Computed values

formula; space group; functional; density ρ [g/cm³]; energy relative to competing phases [meV atom⁻¹]; E_coh [eV atom⁻¹]; N(EF) [per eV per atom]
RuAl3; Pm-3m, cubic; r²SCAN; 5.35; 190; 4.68; 0.37